Calculations on LiTeF<sub>5</sub> [C2] (wavelength: 532) with crystal optics for second-harmonic generation (r2SCAN's bands, shifted to HSE06's gap) yield a birefringence at a wavelength of 532 nm of 0.046 and a shortest phase-matched second-harmonic wavelength of 319 nm.